Calculated properties

| crystal | symmetry | case | theory | remark | result |
|---|---|---|---|---|---|
| CrFe3As4 (chromium iron arsenide) | Pm, No. 6 | - | r²SCAN | - | electric field gradient (EFG) Vzz at chromium nuclei 1.46 ×10²¹ V/m²; asymmetry parameter of the electric field gradient at Cr 0.26; magnitude of e²qQ/h at the Cr site 5.31 MHz; maximum chromium nuclear quadrupole resonance (NQR) frequency 2.68 MHz |
| LaInS3 (lanthanum indium sulfide) | P21/m, No. 11 | - | r2SCAN+rVV10 | - | formation energy per atom -1.6 eV per atom |
| fluorite-type CaF2 | - | Co diffusing interstitially, q=+1, unpaired electrons: 2 | HSE | r2SCAN's value in the smaller cell, where this and the later corrections are taken, differs from the larger cell's by 0.27 eV; this method missed its lab check | three-dimensional diffusion barrier 1.82 eV |
| V3Mn2Ru intermetallic | P4/mmm, No. 123 | - | r2SCAN+rVV10 | - | crystallographic density Dx 7.63 g/cc; energy relative to competing phases 20 meV atom⁻¹; cohesive energy (E_coh) 4.98 eV per atom; DOS at the Fermi level 0.64 per eV per atom |
| NbRhSi (niobium rhodium silicide) | Pnma, No. 62 | - | r2SCAN + SOC | The undoped crystal's own electrons and holes change the coefficient by 10 μV/K or more up to 10²¹ per cm³ at 300 K, up to 10²¹ at 600 K and up to 10²¹ at 900 K, and the second set's often at heavier doping and lower temperature too. Those values hang on the overlap, and on giving electrons and holes the same relaxation time. HSE06 gives these bands no gap | ratio of c-axis electrical conductivity to relaxation time at 300 K without doping 51 ×10¹⁸ per Ω m s; ratio of c-axis electrical conductivity to relaxation time at 600 K without doping 51 ×10¹⁸ per Ω m s; ratio of c-axis electrical conductivity to relaxation time at 900 K without doping 53 ×10¹⁸ per Ω m s |
| EuRuO4 (europium ruthenium oxide) | Pbcn, No. 60 | - | r²SCAN | - | energy offset ΔE to the next same-spin valence band 0.00 eV |
| Mg5MnAg6 intermetallic | Immm, No. 71 | - | r²SCAN | - | Mn 3d orbital occupancy per atom 5.5; mean energy of the filled manganese 3d states measured from the Fermi level -3.62 eV; Ag 4d orbital occupancy per atom 9.9; mean energy of the filled silver 4d states measured from the Fermi level -5.37 eV |
| P2/c ZnWO4(111) on P4/ncc Sr3SiO5(101) | - | - | r2SCAN+rVV10 | - | interface separation energy 1.87 J m⁻²; minimum interfacial distance 1.89 Å; interface dipole potential step ΔV 2.00 eV |
| YScAu2Ge2 | P3m1 | +1.6% biaxial strain in the (0001) plane | GGA-PBEsol | - | mean atomic volume 20 Å^3/atom |
| Ti5Si2Sb2 | Cmce, No. 64 | - | r²SCAN | - | calculated SOC-corrected band gap 0.00 eV |
| W2Rh9Ga | P4/mmm | - | r²SCAN | - | electric field gradient (EFG) Vzz at tungsten nuclei 1.23 ×10²¹ V/m²; asymmetry parameter of the electric field gradient at W 0.00; electric field gradient (EFG) Vzz at gallium nuclei 1.45 ×10²¹ V/m²; asymmetry parameter of the electric field gradient at Ga 0.00; magnitude of e²qQ/h at the Ga site 5.97 MHz; maximum gallium nuclear quadrupole resonance (NQR) frequency 2.99 MHz |
| Li4AgU3S8 | R-3m | - | r²SCAN | - | formation energy per atom -1.6 eV per atom |